## singly negative NV centre with back-site tin in zinc-blende SiC subjected to a lattice strain of (+2, −1, −2) percent
PBE (216 sites) results
zero-field splitting D: 902.1 MHz
contact coupling a of ¹³C at C1: 71.6 MHz
dipolar coupling b of ¹³C at C1: 22.5 MHz